Ca2Zn2In (space group #71) by HSE06 hybrid DFT => formation energy -0.34 eV per atom
Mg4Pd (space group #88) by r2SCAN meta-GGA => electrons per atom (filled shells, Pd 4d) 9.7, band centre from the Fermi level (filled shells, Pd 4d) -3.51 eV
CaAg9Sn2 (space group R-3m) by r2SCAN meta-GGA => width of hyperbolic range 0.00 eV, mean interband ε2 from 800 to 2500 nm 56
Nb7Pt (space group #123) by DFT (PBEsol) => shear modulus (Hill average) 70.69 GPa, Young's modulus (Hill average) 189.9 GPa, elastic constant C11 306.7 GPa, elastic constant C12 146.3 GPa, elastic constant C13 149.2 GPa, elastic constant C33 316.7 GPa
ZnSe (110) (F-43m)/CeO2 (110) (Fm-3m) stack by r2SCAN+rVV10 with HSE06 band edges => valence offset (film less substrate) 2.26 eV, conduction offset (film less substrate) 1.13 eV
monoclinic aluminium niobate by DFT (PBEsol) => volume 11.8 Å³ per atom
Ti3B3N (space group #63) by r2SCAN meta-GGA => bulk modulus 249 GPa
Ba5SrO6 (space group #12), point defect K_Ba, Wyckoff site 4g, x = 0, y = 0.34, z = 0, growth conditions minimizing the defect's E_form by r2SCAN with HSE06 band edges (remark: further charges may be stable) => formation energy with Fermi level at valence band top (charge +1) 1.40 eV, formation energy with Fermi level at valence band top (charge -1) 0.96 eV
Ru8Ga (space group I4/mmm), on the lattice of Cu8Ga by HSE06 hybrid DFT => density of states within about 0.2 eV of the Fermi level 0.506 states/eV per atom
TlIn2PaCl8 (space group #10) by r2SCAN + spin-orbit coupling => valence spin splitting 0.00 meV, valence spin splitting coefficient α 0.00 eV Å, conduction spin splitting 0.00 meV, conduction spin splitting coefficient α 0.00 eV Å
Ba5Cr5O14 (space group #164), (0001)-oriented surface, terminated by BaO (out of BaO2), with Cr beneath and, on the other side, terminated by O (out of BaO2), with Cr beneath by r2SCAN meta-GGA => mean surface energy 1.03 J/m², mean tensile surface stress averaged over directions -0.2 N/m
Sr5Sn3 (space group #140) by r2SCAN meta-GGA (remark: metallic, and in good metals electrons carry most of the heat) => bulk over shear modulus 1.39, longitudinal sound speed 3.61 km/s, transverse sound speed 2.19 km/s, mean sound speed 2.42 km/s, Debye temperature 214 K, minimum lattice thermal conductivity 0.39 W/(m K)
Ba5Pt2AlO11 (space group #62) by r2SCAN meta-GGA => formation energy -2.32 eV per atom
kanonaite (MnAlSiO5) by r2SCAN+U shifted to the HSE06 gap => onset of direct absorption at 1 per μm 4.07 eV, calculated onset above band gap 0.19 eV, onset of direct absorption at 10 per μm 4.11 eV, direct absorption at 589 nm 0.00 per μm, efficiency of an ideal solar cell 0.5 μm thick by direct absorption 0.0 %
barium neodymium niobate (Ba2NdNbO6) (space group #225) by r2SCAN shifted to the HSE06 gap => onset of direct absorption at 10 per μm 5.41 eV, direct absorption at 589 nm 0.00 per μm, efficiency of an ideal solar cell 0.5 μm thick by direct absorption 0.0 %
Hg3SnSe3Te (space group #38) by MACE-MPA-0 (machine-learned potential) => lowest optical phonon at the zone centre (negative if imaginary) -68.93 cm⁻¹
CaAu5 (space group #216) by r2SCAN meta-GGA => states at the Fermi level 0.25 per eV per atom
Sc4FeGa12 (space group #229) by r2SCAN meta-GGA => field gradient Vzz (Sc) 1.38 ×10²¹ V/m², field gradient's asymmetry (Sc) 0.00, quadrupole coupling size (Sc) 7.36 MHz, highest NQR line (Sc) 1.58 MHz, field gradient Vzz (Fe) 0.00 ×10²¹ V/m²
Lu5GaS9 (space group #2), point defect N_S, 2i position, fractional coordinates 0.48, 0.33, 0.04 by r2SCAN with HSE06 band edges => transition level above valence band (0/-1) 0.33 eV, transition level below conduction band (0/-1) 2.43 eV
MnWO3(SeO4) (space group #14) by r2SCAN+U+rVV10 => formation energy -1.63 eV per atom
Cu3MoO5(SO4) (space group #62) by r2SCAN+U => energy above hull 0.0 meV/atom, density 4.49 g/cm³
ordered Cs0.6Li0.4Cl (space group #44) by HSE06 hybrid DFT => calculated least direct gap 6.73 eV
GeV2O7 (space group R-3c) by r2SCAN meta-GGA => density 3.10 g/cm³, energy above competing phases 1 meV/atom, cohesive energy 5.59 eV/atom
monoclinic zinc tungstate, point defect C_O, on the 4g position, fractional coordinates 0.28, 0.39, 0.06 by r2SCAN with HSE06 band edges (remark: further charges may be stable) => transition level above valence band (+4/+2) 2.28 eV, transition level below conduction band (+4/+2) 2.10 eV
MnCoP2 (space group P21/m) by r2SCAN meta-GGA => largest spin moment within a sphere 1.77 μB
Tl2CoF4 (space group #12) by r2SCAN+U => volume 16.8 Å³ per atom
K2Ag4S3 (space group C2/m) by r2SCAN meta-GGA => formation energy -0.61 eV per atom
RbBa4Sb3O (space group #140), evaluated at temperature T = 300 K by r2SCAN+rVV10 => lattice thermal conductivity 1.1 W/(m K), isotopically pure lattice thermal conductivity 1.1 W/(m K), lattice thermal conductivity in 100 nm grains 0.86 W/(m K), lattice thermal diffusivity 1.0 mm²/s, isochoric heat capacity 1.10 MJ/(m³ K), heat capacity weighted anharmonic linewidth percent of frequency 1.9
Zn3Al2Te6 (space group R3) by r2SCAN meta-GGA => formation energy -0.56 eV per atom
scandium aluminate perovskite, point defect Fe_Al, 1-in-8 replacement by DFT-LDA => net spin moment of the cell 5 μB, largest spin moment on one atom 4.077 μB
Ag3RuF7 (space group #8) by r2SCAN meta-GGA => magnetic moment 0.00 μB per atom
WRe2 (space group #194) by optB86b-vdW => volume 15.3 Å³ per atom